Crystal  Symmetry  Functional  Result
Sr3Cu2Sn4  C2/m  r²SCAN  convex hull distance ΔE_hull 21 meV atom⁻¹; cohesive energy E_c 3.45 eV per atom; density of states at the Fermi energy 0.46 per eV per atom; unenhanced Sommerfeld coefficient γ 9.81 mJ/(mol K²); ρ 5.53 g/cm³; ΔE_f with SOC -0.542 eV per atom
KLaO2  R-3m  r²SCAN  heat capacity at constant volume (50 K) 22.0 J/(mol K); heat capacity at constant volume (100 K) 52.0 J/(mol K); heat capacity at constant volume (200 K) 80.4 J/(mol K); heat capacity at constant volume (298 K) 89.6 J/(mol K); heat capacity at constant volume (600 K) 97.2 J/(mol K); heat capacity at constant volume (1000 K) 98.8 J/(mol K)
CmB4O8  C2/c, monoclinic  r²SCAN  convex hull distance ΔE_hull 81 meV atom⁻¹; cohesive energy E_c 6.60 eV per atom; density of states at the Fermi energy 0.25 per eV per atom; unenhanced Sommerfeld coefficient γ 0.70 ×10⁻⁴ k_B/K per atom; ρ 6.20 g/cm³; total magnetization 6 μB per formula unit
barium indium phosphide BaIn2P2  P2_1/m, monoclinic  r2SCAN+rVV10  heat capacity at constant volume (50 K) 46.0 J/(mol K); heat capacity at constant volume (100 K) 81.5 J/(mol K); heat capacity at constant volume (200 K) 109.5 J/(mol K); heat capacity at constant volume (298 K) 117.0 J/(mol K); heat capacity at constant volume (600 K) 123.0 J/(mol K); heat capacity at constant volume (1000 K) 124.0 J/(mol K)